First-principles data

Q: What does r²SCAN give for CsAgRuCl6 [P312, trigonal] (remark: another spin order may be lower)?
A: The total spin moment per formula unit is 2.00 μB.

Q: What does HSE give for PuRu3C [Pm-3m, cubic] (remark: other calculations of this phase find no net moment)?
A: The total spin moment per formula unit is 4.02 μB.

Task: estimate the r2SCAN+rVV10 result for KVMoO6 [P-1, triclinic].
Answer: total spin moment per formula unit 0.00 μB

Q: What does r²SCAN give for YThCo3 [Immm, orthorhombic]?
A: The total spin moment per formula unit is 3.02 μB.

Task: estimate the DFT-LDA result for B2 CoFe.
Answer: total spin moment per formula unit 4.33 μB

Task: estimate the HSE result for MnAgF6 [R-3, rhombohedral] (remark: another spin order may be lower).
Answer: total spin moment per formula unit 2.0 μB

Task: estimate the r2SCAN+rVV10 result for Ba2SbCl [P2_1/c, monoclinic].
Answer: total spin moment per formula unit 0.00 μB

Task: estimate the HSEsol result for Rb24HgCd7I40 [I-4m2, tetragonal].
Answer: total spin moment per formula unit 0.00 μB

Task: estimate the r²SCAN result for ErRh2CuB [P4/mmm] (remark: 4f moments left out).
Answer: total spin moment per formula unit 0.00 μB

Q: What does r²SCAN give for La2O [P4/mmm, tetragonal]?
A: The total spin moment per formula unit is 0.00 μB.

Task: estimate the r2SCAN+rVV10 result for Hg3Cd8OsTe12 [P1, triclinic].
Answer: total spin moment per formula unit 0.00 μB

Task: estimate the r2SCAN+rVV10 result for Sc2GaAl [Fm-3m, cubic].
Answer: total spin moment per formula unit 0.00 μB

Q: What does r2SCAN+rVV10 give for K2NiI2Br2 [I4/mmm, tetragonal]?
A: The total spin moment per formula unit is 0.00 μB.

Task: estimate the r2SCAN+rVV10 result for NiTi2Te5 [P21/m] (remark: the magnetic order is undecided).
Answer: total spin moment per formula unit 0.31 μB

Q: What does r²SCAN give for BeNb3O6 [Cmc21]?
A: The total spin moment per formula unit is 0.00 μB.

Task: estimate the rev-vdW-DF2 result for CuSn2As2 [R-3m, rhombohedral].
Answer: total spin moment per formula unit 0.00 μB

Task: estimate the r²SCAN result for UNpF9 [P422, tetragonal].
Answer: total spin moment per formula unit 4.00 μB

Q: What does r2SCAN+U give for Ag3Co2Cl10 [R-3, rhombohedral] (remark: the magnetic order is undecided)?
A: The total spin moment per formula unit is 3.02 μB.

Q: What does r²SCAN give for ScSn2 [I41/amd]?
A: The total spin moment per formula unit is 0.00 μB.

Q: What does r²SCAN give for Nd2CuO4 (neodymium cuprate) [I4/mmm, tetragonal] (remark: other calculations of this phase find no net moment)?
A: The total spin moment per formula unit is 5.74 μB.

Q: What does GGA-PBEsol give for LaFe2Ge2 [I4/mmm, tetragonal]?
A: The total spin moment per formula unit is 0.00 μB.

Q: What does MS2 give for CeRhAs [Pnma]?
A: The total spin moment per formula unit is 0.00 μB.

Q: What does PBEsol+U give for KDyTe2 [R-3m, rhombohedral] (remark: other calculations of this phase find no net moment)?
A: The total spin moment per formula unit is 5.0 μB.

Task: estimate the GGA-PBEsol result for TiV2MoO6 [R3, rhombohedral] (remark: other calculations of this phase find no net moment).
Answer: total spin moment per formula unit 2.04 μB